Q: What does HSE06 + spin-orbit coupling give for n-type carriers in zinc orthoborate (Zn3(BO3)2) (P-1, no. 2)?
A: The Seebeck coefficient at 600 K and a carrier concentration of 1e+18 cm⁻³ is -483 uV/K, the Seebeck coefficient at 600 K and a carrier concentration of 1e+19 cm⁻³ is -288 uV/K and the Seebeck coefficient at 600 K and a carrier concentration of 1e+20 cm⁻³ is -117 uV/K.